{"compound": "MgZn3Se4", "space_group": "I-42m, no. 121", "method": "r²SCAN", "total spin moment [μB/formula unit]": 0.00}
{"compound": "MnFePtAl3", "space_group": "I4/mmm, no. 139", "method": "BEEF-vdW", "remark": "another spin order may be lower", "net moment per formula unit [μB]": 1.82}
{"compound": "AcAg2Bi2", "space_group": "P4/nmm", "method": "r2SCAN+rVV10", "net magnetic moment [μB/formula unit]": 0.00}
{"compound": "CuBS2", "space_group": "Pmc21, no. 26", "method": "r²SCAN", "total magnetic moment [μB per formula unit]": 0.00}
{"compound": "europium oxybromide", "space_group": "P4/nmm, no. 129", "method": "PBEsol+SOC", "total spin moment [μB/formula unit]": 5.96}
{"compound": "vanadium diselenide", "space_group": "Cmce, no. 64", "method": "r2SCAN+D3(BJ)", "remark": "other calculations of this phase find no net moment", "total spin moment [μB/formula unit]": 1.00}
{"compound": "CrNbN2", "space_group": "P4/mmm, no. 123", "method": "GGA-PBEsol", "remark": "another spin order may be lower", "total spin moment [μB per formula unit]": 2.23}
{"compound": "La4Te3S3", "space_group": "Pmc21", "method": "r2SCAN+rVV10", "magnetic moment per formula unit [μB]": 0.00}
{"compound": "BaHfSb2", "space_group": "R-3m, no. 166", "method": "HSE", "net magnetic moment [μB per formula unit]": 0.00}
{"compound": "Th2HTe3", "space_group": "Ibam", "method": "r²SCAN", "remark": "the magnetic order is undecided", "total magnetic moment [μB per formula unit]": 1.00}
{"compound": "SrNiIn4", "space_group": "Cmcm, no. 63", "method": "r²SCAN", "magnetic moment [μB per formula unit]": 0.00}
{"compound": "iron(II) oxide", "space_group": "Cmcm, no. 63", "method": "HSE", "total spin moment [μB/formula unit]": 0.00}
{"compound": "LiGa2AsSe2", "space_group": "I-4m2, no. 119", "method": "HSE", "net magnetic moment per formula unit [μB]": 0.00}
{"compound": "Hf5Zr7Fe2Ni2", "space_group": "C2, no. 5", "method": "SOGGA", "magnetic moment [μB per formula unit]": 0.45}
{"compound": "LiCrV2O4", "space_group": "Cmmm, no. 65", "method": "r2SCAN+U", "net moment [μB per formula unit]": 0.00}
{"compound": "KZn6S6Cl", "space_group": "Pmn21, no. 31", "method": "r2SCAN+rVV10", "total magnetic moment per formula unit [μB]": 0.00}
{"compound": "GeS2", "space_group": "Fd-3m", "method": "r2SCAN+rVV10", "total spin moment [μB/formula unit]": 0.00}
{"compound": "CoNi3O6", "space_group": "R3, no. 146", "method": "HSE", "magnetic moment per formula unit [μB]": 3.0}
{"compound": "skutterudite rhodium triantimonide", "method": "r²SCAN", "magnetic moment per formula unit [μB]": 0.00}
{"compound": "Hf3AuN", "space_group": "Pm-3m, no. 221", "method": "GGA-PBE", "net moment [μB per formula unit]": 0.00}
{"compound": "KIrCl4F2", "space_group": "C2/c", "method": "r²SCAN", "net magnetic moment per formula unit [μB]": 0.00}
{"compound": "WBeB4", "space_group": "P6/mmm, no. 191", "method": "r²SCAN", "magnetic moment per formula unit [μB]": 0.00}
{"compound": "RuTaO4", "space_group": "Cmmm, no. 65", "method": "r²SCAN", "remark": "the magnetic order is undecided", "net magnetic moment [μB/formula unit]": 1.03}
{"compound": "Ti3Be2B4C2", "space_group": "P-3m1", "method": "r²SCAN", "net moment [μB/formula unit]": 0.00}